First-principles data

Compound	Space group	System	Theory	Result
Ca₄As₂N	I4/mmm, #139	-	r2SCAN	elastic stiffness C11 119 GPa; elastic stiffness C12 21.2 GPa; elastic stiffness C13 32.2 GPa; elastic stiffness C33 114 GPa; elastic stiffness C44 29.6 GPa; elastic stiffness C66 34.6 GPa
La₂Rh₃AuGa₄	P4̄m2, #115	neutral vacancy on the Rh sublattice (4-fold site), 30-atom simulation cell	r2SCAN	average outward relaxation of the first-neighbor shell around the defect -0.062 angstrom; largest displacement of a host atom 0.193 angstrom